Calculations on cubic hafnium dodecaboride in Fm3̄m with r2SCAN yield an interband ε2 averaged over 800–2500 nm of 8.4.
Calculations on I41/amd MoB(001) on F-43m GaP(110) with r2SCAN+rVV10 (remark: this method failed a lab check: work of separation) yield an ideal work of separation (W_sep) of 1.86 J/m^2.
Calculations on tetragonal Ge3 Mn1 Ni12 in P4/mmm with r2SCAN yield a ρλ product along the least favorable axis of 28.0 ×10⁻¹⁶ Ω m² and a transport spin polarization Pt of 44 %.
Calculations on rhombohedral Cl8 Co1 Mg3 in R3̄m with r2SCAN+U+rVV10 yield an rms atomic displacement of magnesium per Cartesian direction at 0 K of 0.061 angstrom, an rms atomic displacement of cobalt per Cartesian direction at 0 K of 0.050 angstrom and an rms atomic displacement of chlorine per Cartesian direction at 0 K of 0.056 angstrom.
With r2SCAN, we obtain for the (101) face of tetragonal Pd8 Si1 in I4/mmm a γ_surf of 1.52 J/m^2.
With r2SCAN, we obtain for tetragonal Co9 Nd1 Si2 in I4₁/amd an electric field gradient (EFG) Vzz at silicon nuclei of 2.17 ×10²¹ V/m² and an EFG asymmetry (Si) of 0.53.
Calculations on monoclinic K1 La1 O6 Ti2 in C2/m with PBEsol yield a minimum optical phonon frequency ω_min at the Γ point (imaginary modes negative) of 37.79 1/cm, a mean clamped-ion dielectric constant of 3.759 and a directionally averaged long-wavelength refractive index of 1.939.
Calculations on monoclinic In2 La8 Zn1 in C2/m with r2SCAN yield a ρλ product along the least favorable axis of 32.2 ×10⁻¹⁶ Ω m².
With r2SCAN, we obtain for cubic Fe4 La1 Sb12 in Im3̄ a volume per atom of 22.7 A^3/atom.
Calculations on YScO3 in Pnma with r2SCAN yield a volumetric mass density of 4.93 g/cm3, a ΔE vs. competing phases of 15 meV/atom and an E_coh of 7.19 eV/atom. Experiment gives YScO3 (Pnma) a density of 4.931 g/cm³ (perovskite, from unit-cell volume).
With r2SCAN+rVV10 with HSE06 band edges, we obtain for orthorhombic K₂S₃ (010) covered by cubic Nb₃Pt (100) (remark: this method failed a lab check: a barrier's change between two metals on one substrate) a Schottky barrier to the conduction band of 0.422 eV and a Schottky barrier to the valence band of 1.94 eV.
Calculations on hexagonal Au3 Si1 in P6₃/mmc with HSE12s yield a DOS within ~0.2 eV of EF of 0.284 states/eV per atom.
With r2SCAN+rVV10, we obtain for LiSrPuSe3 in P21/m an onset of opposite-spin states below the top of the valence band of 1.21 eV and an energy separation between the spin-up and spin-down conduction band minima of 0.63 eV.
Calculations on trigonal Br6 Mn1 Sn1 Sr1 in P3̄1c with r2SCAN+U+rVV10 yield an effective hole mass parallel to the ab plane of 1.6 mₑ and a mh* (∥ c) of 1.4 mₑ.
Calculations on the (101) face of tetragonal Eu1 Pd2 Sb2 in P4/nmm (terminated by a half layer of Eu over PdSb) with r2SCAN yield an E_vac − EF of 3.14 eV.
Calculations on cubic Hg3 Mg1 S4 in P4̄3m with r2SCAN + SOC (remark: The undoped crystal's own electrons and holes change the coefficient by 10 μV/K or more up to 10¹⁹ per cm³ at 900 K, and the second set's often at heavier doping and lower temperature too. Those values hang on the gap, and on giving electrons and holes the same relaxation time. r2SCAN usually makes a gap too narrow. HSE06 gives these bands a gap of 1.36 eV) yield a ni at 600 K of 1.6e+16 per cm³ and a ni at 900 K of 3.8e+17 per cm³.
Calculations on tetragonal In1 Y2 Zn1 in P4/mmm (uniaxially strained by +2.4% along [001], zero transverse strain) with HISS yield a minimum optical phonon frequency ω_min at the Γ point (imaginary modes negative) of 102.0 1/cm.
Calculations on the Hᵢ defect in monoclinic Ge1 Rb2 S3 in C2/m with r2SCAN+rVV10 with HSE06 band edges yield a zero-phonon energy for electron capture at a centre of charge 0 of 1.84 eV and a reorganization energy for electron capture by the q = 0 defect of 1.76 eV.
Calculations on monoclinic Ac2 Np1 O5 in C2/c with r2SCAN+U yield a total magnetic moment per atom of 0.38 Bohr magnetons per atom.
With HSE06, we obtain for S on Te's site in CuAlTeS in Cc a charge-state transition level (-2/0) referenced to the VBM of 2.46 eV and a charge-state transition level (-2/0) under the CBM of 0.02 eV.
With r2SCAN + SOC, we obtain for hole-type charge carriers in orthorhombic Cs2 Hg3 S4 in Ibam (remark: The holes are so heavy that they may hop rather than move in bands, which the calculation assumes) a peak τ-scaled power factor σS²/τ at 300 K of 9.0 ×10¹⁰ W/(m K² s), a peak τ-scaled power factor σS²/τ at 600 K of 15 ×10¹⁰ W/(m K² s) and a peak τ-scaled power factor σS²/τ at 900 K of 19 ×10¹⁰ W/(m K² s).
With r2SCAN+rVV10, we obtain for rhombohedral scandium iodide in R3̄ (at 600 kelvin) a lattice contribution to the thermal conductivity along a within one grain of size 100 nm of 0.72 W/m·K, a lattice contribution to the thermal conductivity along b within one grain of size 100 nm of 0.72 W/m·K and a single-grain lattice thermal conductivity κl (c axis, 100 nm grain) of 0.24 W/m·K.
With r2SCAN+U+rVV10, we obtain for RbRhVCl6 in P312 a NN Rh–Cl separation of 2.36 angstrom, a NN V–Cl separation of 2.47 angstrom and a NN Rb–Cl separation of 3.23 angstrom.
With r2SCAN, we obtain for Sr2CaCu in Cmcm a volume per atom of 38.4 A^3/atom.
Calculations on Ba2CuZrTe5 in Cmc21 with r2SCAN+rVV10 yield an average Bader volume of Ba of 27.4 Å^3, an average Bader volume of Cu of 16.1 Å^3, an average Bader volume of Zr of 15.5 Å^3 and an average Bader volume of Te of 41.6 Å^3.
Calculations on monoclinic lanthanum cobalt manganite in C2/m with r2SCAN+U yield a conduction-band effective mass along b of 0.92 mₑ, an effective electron mass at 3° to the c direction of 1.1 mₑ and a me* at 3° from the (100) plane normal of 2.1 mₑ.
Calculations on the (202̄1) face of hexagonal Hf4 N5 Nb1 in P6̄m2 with r2SCAN yield a γ_surf of 2.16 J/m^2.
Calculations on TiAuAl in F-43m with r2SCAN yield a K/G of 2.13, a longitudinal sound velocity of 5.13 km s⁻¹, a transverse acoustic velocity of 2.76 km s⁻¹, an average elastic wave velocity vm of 3.08 km s⁻¹, a ΘD of 346 K and a minimal lattice thermal conductivity (k_min) of 0.84 W/m·K.
Calculations on triclinic Cd1 Hg5 S2 Se4 in P1 (+1% biaxial (001) strain at constant perpendicular cell length) with r2SCAN yield a minimum optical phonon frequency ω_min at the Γ point (imaginary modes negative) of 20.74 1/cm.
With r2SCAN+rVV10, we obtain for AuSiAs in R3m a calculated lowest direct bandgap of 1.49 eV.
With HSE06, we obtain for the F_O defect in monoclinic palladium selenite in C2/m (8j site at (0.22, 0.31, 0.71)) a charge-state transition level (0/+1) referenced to the VBM of 1.34 eV and a charge-state transition level (0/+1) under the CBM of 0.85 eV.
Calculations on Ba3Mg2Cd3 in P63/mcm with r2SCAN yield a volume per atom of 34.9 A^3/atom.